{"compound": "monoclinic AlGaO3", "space_group": "C2/m", "system": "neutral V(O), Wyckoff 4i, x = 0.5, y = 0, z = 0.24, oxygen-rich growth", "method": "r2SCAN meta-GGA", "formation energy of the unrelaxed defect [eV]": 5.47, "Δμ_tot [μ_B]": 0.0}
{"compound": "AlSc3", "space_group": "P63/mmc", "system": "neutral V(Sc), Sc-rich", "method": "r2SCAN meta-GGA", "formation energy of the unrelaxed defect [eV]": 2.01, "Δμ_tot [μ_B]": -2.6}
{"compound": "Ga4InSb5", "space_group": "R3m", "system": "neutral V(Ga), Wyckoff position 3a at (0, 0, 0.6), Ga-rich limit", "method": "r2SCAN+rVV10", "remark": "ends as Sb on Ga's site beside a vacancy of Sb", "formation energy of the unrelaxed defect [eV]": 2.53}
{"compound": "LaZn13", "space_group": "Fm-3c", "system": "neutral Zn vacancy, site 8b at 0 0 0, Zn-rich", "method": "r2SCAN meta-GGA", "formation energy of the unrelaxed defect [eV]": -0.02}
{"compound": "InPd5As", "space_group": "P4/mmm", "system": "neutral V(As), As-rich", "method": "r2SCAN meta-GGA", "formation energy of the unrelaxed defect [eV]": 3.32, "Δμ_tot [μ_B]": 0.0}
{"compound": "ZnHg4Te5", "space_group": "R3m", "system": "neutral V(Te), Wyckoff position 3a at (0, 0, 0.95), Te-rich limit", "method": "r2SCAN+rVV10", "remark": "ends as Hg on Te's site beside a vacancy of Hg", "formation energy of the unrelaxed defect [eV]": 3.03}